At the r²SCAN level, CuLi<sub>2</sub>F<sub>6</sub> (Pnnm) shows an EFG V<sub>zz</sub> (Li) of -0.066 ×10²¹ V/m², a Li quadrupolar asymmetry parameter η<sub>Q</sub> of 0.67, a magnitude of C<sub>Q</sub>(Li) of 0.064 MHz, a highest-frequency Li NQR line of 0.034 MHz, an EFG V<sub>zz</sub> (Cu) of 12.0 ×10²¹ V/m² and a Cu quadrupolar asymmetry parameter η<sub>Q</sub> of 0.06. At the r²SCAN level, TaAmO<sub>2</sub>N (Ama2) shows an EFG V<sub>zz</sub> (Ta) of 12.5 ×10²¹ V/m², a Ta quadrupolar asymmetry parameter η<sub>Q</sub> of 0.29, a magnitude of C<sub>Q</sub>(Ta) of 955 MHz and a highest-frequency Ta NQR line of 203 MHz. According to r²SCAN, ZnPd<sub>4</sub>Ti<sub>2</sub>Mg (R-3m) has an EFG V<sub>zz</sub> (Mg) of -0.06 ×10²¹ V/m², a Mg quadrupolar asymmetry parameter η<sub>Q</sub> of 0.00, a magnitude of C<sub>Q</sub>(Mg) of 0.313 MHz, a highest-frequency Mg NQR line of 0.094 MHz, an EFG V<sub>zz</sub> (Ti) of 0.25 ×10²¹ V/m² and a Ti quadrupolar asymmetry parameter η<sub>Q</sub> of 0.00. According to r2SCAN+rVV10, C<sub>18</sub>H<sub>18</sub>O<sub>2</sub>S<sub>2</sub> (P2<sub>1</sub>/c) has an EFG V<sub>zz</sub> (O) of -14.7 ×10²¹ V/m², an O quadrupolar asymmetry parameter η<sub>Q</sub> of 0.03, a magnitude of C<sub>Q</sub>(O) of 9.07 MHz, a highest-frequency O NQR line of 2.72 MHz, an EFG V<sub>zz</sub> (S) of -17.8 ×10²¹ V/m² and a S quadrupolar asymmetry parameter η<sub>Q</sub> of 0.98. At the r²SCAN level, AlIn<sub>2</sub>F<sub>9</sub> (P321) shows an EFG V<sub>zz</sub> (In) of -1.45 ×10²¹ V/m², an In quadrupolar asymmetry parameter η<sub>Q</sub> of 0.00, a magnitude of C<sub>Q</sub>(In) of 27.1 MHz, a highest-frequency In NQR line of 4.52 MHz, an EFG V<sub>zz</sub> (Al) of 0.13 ×10²¹ V/m² and an Al quadrupolar asymmetry parameter η<sub>Q</sub> of 0.00. At the r²SCAN level, B3AsO6 (C2/c) shows an EFG V<sub>zz</sub> (As) of -31.1 ×10²¹ V/m², an As quadrupolar asymmetry parameter η<sub>Q</sub> of 0.53, a magnitude of C<sub>Q</sub>(As) of 234 MHz and a highest-frequency As NQR line of 122 MHz. According to r²SCAN, NbTaSc<sub>2</sub>Ge<sub>2</sub> (P-4m2) has an EFG V<sub>zz</sub> (Sc) of -2.68 ×10²¹ V/m², a Sc quadrupolar asymmetry parameter η<sub>Q</sub> of 0.03, a magnitude of C<sub>Q</sub>(Sc) of 14.3 MHz, a highest-frequency Sc NQR line of 3.06 MHz, an EFG V<sub>zz</sub> (Ta) of 5.77 ×10²¹ V/m² and a Ta quadrupolar asymmetry parameter η<sub>Q</sub> of 0.00. At the r²SCAN level, BeRu<sub>2</sub>V (P4/mmm) shows an EFG V<sub>zz</sub> (V) of 1.43 ×10²¹ V/m², a V quadrupolar asymmetry parameter η<sub>Q</sub> of 0.00, a magnitude of C<sub>Q</sub>(V) of 1.80 MHz, a highest-frequency V NQR line of 0.386 MHz, an EFG V<sub>zz</sub> (Ru) of -5.17 ×10²¹ V/m² and a Ru quadrupolar asymmetry parameter η<sub>Q</sub> of 0.00. At the r²SCAN level, Fe<sub>15</sub>Cr<sub>2</sub>Sm<sub>2</sub> (R-3m) shows an EFG V<sub>zz</sub> (Cr) of 2.26 ×10²¹ V/m², a Cr quadrupolar asymmetry parameter η<sub>Q</sub> of 0.00, a magnitude of C<sub>Q</sub>(Cr) of 8.18 MHz and a highest-frequency Cr NQR line of 4.09 MHz. At the r²SCAN level, DyVB4 (Pbam) shows an EFG V<sub>zz</sub> (V) of 5.56 ×10²¹ V/m², a V quadrupolar asymmetry parameter η<sub>Q</sub> of 0.89, a magnitude of C<sub>Q</sub>(V) of 7.00 MHz and a highest-frequency V NQR line of 1.37 MHz. At the r²SCAN level, AlPd<sub>2</sub>Mg<sub>3</sub>La<sub>2</sub> (Cm) shows an EFG V<sub>zz</sub> (Al) of 1.09 ×10²¹ V/m², an Al quadrupolar asymmetry parameter η<sub>Q</sub> of 0.32, a magnitude of C<sub>Q</sub>(Al) of 3.87 MHz and a highest-frequency Al NQR line of 1.14 MHz. At the r2SCAN+rVV10 level, InCs<sub>3</sub>I<sub>4</sub> (Cmmm) shows an EFG V<sub>zz</sub> (In) of 0.76 ×10²¹ V/m², an In quadrupolar asymmetry parameter η<sub>Q</sub> of 0.47, a magnitude of C<sub>Q</sub>(In) of 14.3 MHz and a highest-frequency In NQR line of 2.34 MHz. According to r2SCAN+U, NiPbTl<sub>2</sub>F<sub>6</sub> (Pmmn) has an EFG V<sub>zz</sub> (Tl) of -1.81 ×10²¹ V/m², a Tl quadrupolar asymmetry parameter η<sub>Q</sub> of 0.03, an EFG V<sub>zz</sub> (Pb) of -8.26 ×10²¹ V/m², a Pb quadrupolar asymmetry parameter η<sub>Q</sub> of 0.88, an EFG V<sub>zz</sub> (Ni) of 0.40 ×10²¹ V/m² and a Ni quadrupolar asymmetry parameter η<sub>Q</sub> of 0.06. At the r²SCAN level, Ag4Au4Al (I4/mmm) shows an EFG V<sub>zz</sub> (Ag) of 0.92 ×10²¹ V/m². At the r2SCAN+U+rVV10 level, In2MnPbI6 (No. 146) shows an EFG V<sub>zz</sub> (Pb) of 2.44 ×10²¹ V/m², a Pb quadrupolar asymmetry parameter η<sub>Q</sub> of 0.04, an EFG V<sub>zz</sub> (Mn) of 0.22 ×10²¹ V/m², a Mn quadrupolar asymmetry parameter η<sub>Q</sub> of 0.00, a magnitude of C<sub>Q</sub>(Mn) of 1.74 MHz and a highest-frequency Mn NQR line of 0.521 MHz. At the r2SCAN+rVV10 level, VPu<sub>2</sub>K<sub>2</sub>S<sub>6</sub> (C2/m) shows an EFG V<sub>zz</sub> (K) of -2.00 ×10²¹ V/m², a K quadrupolar asymmetry parameter η<sub>Q</sub> of 0.13, a magnitude of C<sub>Q</sub>(K) of 2.92 MHz, a highest-frequency K NQR line of 1.47 MHz, an EFG V<sub>zz</sub> (V) of 1.93 ×10²¹ V/m² and a V quadrupolar asymmetry parameter η<sub>Q</sub> of 0.68.